At the PBEsol level, C₂Na₂Pd (space group P3̄m1) shows a unit cell volume of 89.73 Å³ and a number of formula units Z of 1.
According to PBEsol, Ca₄GeS₃Te₂ (space group C2) has a volume of the unit cell (20 atoms) of 513.2 Å³.
According to r2SCAN+rVV10, BiRuTe (space group P2₁/c) has a volume of the unit cell (12 atoms) of 279.7 Å³ and a volume per atom of 23.31 Å³.
At the r2SCAN+rVV10 level, GeNb₂O₇ (space group Pnma) shows a unit cell volume of 488.4 Å³ and a number of formula units Z of 4.
According to PBEsol, B₂InN₃ (space group P3m1) has a conventional cell volume (12 atoms) of 103.9 Å³ and a volume per atom of 8.655 Å³.
According to GFN1-xTB (tight binding), AlGa₃N₄ (space group Pm) has a cell volume V of 102.4 Å³ and a number of formula units Z of 1.
According to r²SCAN, In₃O₆Y (space group Pm) has a unit cell volume (Z = 2) of 251.3 Å³.
According to LDA, titanium (space group Fm3̄m) has a volume of the unit cell of 64.02 Å³ and a number of atoms in the cell of 4.
At the r²SCAN level, GeSn₂ (space group P4₃2₁2) shows a unit-cell volume of 332.9 Å³, a number of formula units Z of 4 and a volume per atom of 27.74 Å³.
According to r2SCANh, In₂O₇V₂ (space group C2/m) has a unit-cell volume (Z = 2) of 290.4 Å³.
At the PBEsol level, ClCu₂N (space group C2) shows a conventional cell volume (Z = 2) of 113.4 Å³.
At the r2SCAN+rVV10 level, CuNb₂Zn₃ (space group P6₃/mmc) shows a unit cell volume (Z = 2) of 171.5 Å³.
At the r2SCAN+U level, LiO₂V (space group I4₁/amd) shows a volume of the conventional unit cell of 140.5 Å³ and a number of formula units Z of 4.
According to r2SCAN+U, CuO₃V (space group R3c) has a cell volume (hexagonal axes, Z = 6) of 294.0 Å³.
At the PBEsol level, Al₅GaP₆ (space group P4̄m2) shows a volume of the conventional unit cell of 244.9 Å³ and a number of atoms in the cell of 12.
At the vdW-DF3-opt2 level, wurtzite beryllium monoxide shows a volume of the conventional unit cell of 27.72 Å³ and a number of atoms in the cell of 4.
According to HSE06, Nb₃Pt₈Ta (space group Immm) has a unit cell volume (24 atoms) of 385.2 Å³.
According to PBEsol, Ag₈Fe (space group I4/mmm) has a cell volume V (18 atoms) of 291.6 Å³.
According to r²SCAN, Cu₂HfIr (space group P4/mmm) has a cell volume of 58.00 Å³ and a number of formula units Z of 1.
According to PBEsol, F₆InSb (space group R3̄) has a unit-cell volume (hexagonal axes) of 428.5 Å³ and a number of formula units Z of 3.
According to PET-OMat-S (machine-learned potential), CK (space group Immm) has a unit cell volume (Z = 4) of 214.9 Å³.
According to r²SCAN, HfRh₅Si (space group P4/mmm) has a cell volume (7 atoms) of 103.7 Å³.
At the SevenNet-0 (machine-learned potential) level, PtRuNi2Si4 (space group Pm) shows a cell volume of 107.2 Å³ and a number of atoms in the cell of 8.
According to r2SCAN+rVV10, AtBr₇Nb₃ (space group P3m1) has a unit cell volume (Z = 1) of 312.6 Å³.